compound & symmetry & functional & result \\
\hline
triclinic RhNb8Mo3O32 & P1 & DFT-r2SCAN & unit cell volume 618.6 Å³; number of atoms in the cell 44 \\
tetragonal IrIn6 & P4/mmm & DFT-r2SCAN & unit cell volume (Z = 1) 168.4 Å³; volume per atom 24.06 Å³ \\
InLiO & P4222 & DFT-r2SCAN & unit cell volume (Z = 4) 198.9 Å³; volume per atom 16.57 Å³ \\
monoclinic Rb2SiOSe2 & C2/m & r2SCAN+rVV10 & unit cell volume 705.8 Å³; number of formula units Z 4 \\